Computed values

Formula & Symmetry & Method & Result \\
\hline
Sc2FeInC & P4/mmm & r²SCAN & volume scaling exponent of the magnetic moment 0.97; K 110 GPa \\
TiNbCu2Si4 & P4mm & r²SCAN & intraband plasma frequency 2.87 eV; Fermi-surface rms average of vF 4.88 ×10⁵ m/s; bulk resistivity × electron mean free path 30.4 ×10⁻¹⁶ Ω m²; ωp,min 1.45 eV; maximum plasma frequency 3.36 eV; resistivity–mean free path product along the best axis 22.3 ×10⁻¹⁶ Ω m² \\